Computed values

CuC2N2S2 in P-1
functional: PBEsol+DMFT
electronic specific heat coefficient Cel/T: 6.594 mJ/(mol K²)

Os₂FeZrB₂ in Cmmm
functional: PBEsol+DMFT
electronic specific heat coefficient Cel/T: 22.908 mJ/(mol K²)